Calculated properties

DFT-r2SCAN run on NaAgBi2S4 (space group #10) finished: cell volume = 184.1 Å³, number of atoms in the cell = 8, volume per atom = 23.01 Å³
DFT-r2SCAN run on NaLiZnO2 (space group #156) finished: cell volume = 53.53 Å³, number of formula units Z = 1
HSEsol run on Ta4Ru2NiPdSn4 (space group #82) finished: cell volume (24 atoms) = 446.6 Å³, volume per atom = 18.61 Å³
DFT-r2SCAN run on Ba2ZrGeO6 (space group #225) finished: cell volume = 529.2 Å³, number of atoms in the cell = 40
DFT-r2SCAN run on LiZnIn2P3 (space group #119) finished: cell volume (14 atoms) = 298.8 Å³
DFT-PBEsol run on Hg2Mn2STe3 (space group #47) finished: cell volume = 191.4 Å³, number of atoms in the cell = 8, volume per atom = 23.93 Å³
DFT-HSE06 run on Th2N2Te (space group #139) finished: cell volume (10 atoms) = 219.4 Å³
rev-vdW-DF2 run on Sn4SO2Se3Te2 (space group #6) finished: cell volume = 312.9 Å³, number of atoms in the cell = 12
PET-OMAD-S (machine-learned potential) run on RhPb2 (space group #140) finished: cell volume (12 atoms) = 259.7 Å³
DFT-r2SCAN run on Ta6Nb2PbSnB8 (space group #44) finished: cell volume = 471.6 Å³, number of formula units Z = 2, volume per atom = 13.10 Å³
DFT-PBE run on LiPt (space group Fd-3m) finished: cell volume = 232.0 Å³, number of atoms in the cell = 16, volume per atom = 14.50 Å³
PET-OMat-S (machine-learned potential) run on Mn5Pt (space group #65) finished: cell volume (Z = 2) = 154.2 Å³
r2SCANh run on LaIr3 (space group #166) finished: cell volume (hexagonal axes) = 662.4 Å³, number of atoms in the cell = 36, volume per atom = 18.40 Å³
r2SCAN+U run on VBO4 (space group #13) finished: cell volume = 425.9 Å³, number of atoms in the cell = 36
DFT-r2SCAN run on Ga2Te5 (space group #87) finished: cell volume (Z = 2) = 458.4 Å³
rVV10 run on Cu2TeBr6 (space group #148) finished: cell volume (hexagonal axes) = 770.9 Å³, number of formula units Z = 3
DFT-r2SCAN run on CaGa2O4 (space group P21/c) finished: cell volume (Z = 8) = 740.3 Å³, volume per atom = 13.22 Å³
r2SCAN+rVV10 run on TiAuAl (space group #187) finished: cell volume (Z = 1) = 49.14 Å³, volume per atom = 16.38 Å³
HISS run on Au5Ge (space group #12) (remark: doubtful: it relaxed to a cell whose proportions differ from the given one's by over 8%) finished: cell volume (12 atoms) = 210.5 Å³, volume per atom = 17.54 Å³
DFT-PBEsol run on MgAg (space group #63) finished: cell volume (Z = 4) = 146.2 Å³
DFT-HSE06 run on NbCr7 (space group #139) finished: cell volume = 191.3 Å³, number of formula units Z = 2
DFT-PBEsol run on Pb2TeS (space group R-3m) finished: cell volume (hexagonal axes) = 351.9 Å³, number of atoms in the cell = 12, volume per atom = 29.32 Å³
DFT-PBEsol run on Ga2PSb (space group #122) finished: cell volume = 382.2 Å³, number of formula units Z = 4
r2SCAN+rVV10 run on C13H13N3O2 (space group #4) finished: cell volume = 567.3 Å³, number of atoms in the cell = 62, volume per atom = 9.150 Å³